Calculated properties

When Cd vacancy in AgCuCdGeSe4 (I-4) is calculated with r²SCAN+rVV10 with HSE06 band edges (remark: further charges may be stable), the charge-state transition level (0/-1) referenced to the VBM is 0.05 eV, the charge-state transition level (0/-1) under the CBM is 0.76 eV, the charge-state transition level (-1/-2) referenced to the VBM is 0.20 eV and the charge-state transition level (-1/-2) under the CBM is 0.61 eV.
When FeSi-type PdGa is calculated with r²SCAN, the incompressibility is 148 GPa.
We ran PET-OMat-S (machine-learned potential) on Ta3GeAs5 (C2) and found that its average volume per atom is 16.9 A^3/atom.
We ran r²SCAN on Hf1 O4 Sc2 (Cmmm) and found that its formation energy from the elements is -3.29 eV/atom.
We ran r²SCAN+rVV10 with HSE06 band edges on monolayer antimonene on CoSi2(111) (remark: this method failed a lab check: a barrier's change between two contacts, against spectra) and found that its Schottky barrier Φn is 1.05 eV and its Schottky barrier Φp is 0.418 eV.
We ran HSE on Ca on the Zn site in stannite Cu₂ZnSnS₄ (1/4 substitution) and found that its theoretical maximum bandgap in the neighbourhood of the Fermi energy is 1.268 eV and its theoretical E_gap (HOMO-LUMO) is 1.268 eV.
We ran r²SCAN+rVV10 on Dy1 Pr1 Rb2 Te4 (P2/m) and found that its formation energy from the elements is -1.66 eV/atom.
We ran r²SCAN on Ni6Pt2Sb (P-1) and found that its N(EF) with SOC is 1.01 per eV per atom.
We ran r²SCAN on fergusonite LuTaO₄ (C2/c) (biaxial ε∥ = -0.8%, (001) plane) and found that its maximum distance from O to its first-shell neighbors is 1.948 Å and its out-of-plane strain ε⊥ for the (001) orientation is 0.703 %.
When Be1 Cl4 K1 Li1 (P2₁/m) is calculated with r²SCAN, the theoretical smallest direct gap is 6.03 eV.
We ran the study of a defect (r²SCAN, along one configuration coordinate) on vanadium on the Ti site in n = 3 Ruddlesden–Popper Sr₄Ti₃O₁₀ and found that its FWHM of the defect emission band at room temperature is 0.66 eV and its total Huang-Rhys (HR) factor of the defect centre is 10.3.
We ran r²SCAN on Ca1 In5 Mg1 (P4/mmm) and found that its width of the energy range where the principal components of Re ε differ in sign is 0.00 eV and its mean imaginary part of the interband dielectric function from 800 to 2500 nm is 63.